Computed values

At the HSE (33% exact exchange) defect energies in mass action level, SnS with Na impurities at 10^18.8 cm⁻³, grown at 700 °C under conditions corresponding to 1 on a scale from anion-poor (0) to anion-rich (1) shows a log10 of the free hole concentration p in cm⁻³ of 19.77, a log10 of the compensating charge concentration in cm⁻³ of 15.55, a log₁₀ solid solubility (cm⁻³) of 20.22 and a chemical potential excess over saturation of -0.390 eV.